Simulation summary

At the r2SCAN level, Mg4IrPdSi2 (P-6m2) shows a linear thermal expansion coefficient αa at 300 K of 9.6 ppm/K, a b-axis CTE at 300 K of 9.6 ppm/K and a c-axis CTE at 300 K of 15.5 ppm/K.

According to r2SCAN, hexagonal tantalum disilicide has a linear thermal expansion coefficient αa at 300 K of 7.2 ppm/K, a b-axis CTE at 300 K of 7.2 ppm/K and a c-axis CTE at 300 K of 7.1 ppm/K. Experimentally, it has a linear thermal expansion coefficient of 8.9 10⁻⁶/K (hexagonal, in the basal plane, 293 to 1273 K) and a linear thermal expansion coefficient of 8.8 10⁻⁶/K (hexagonal, along c).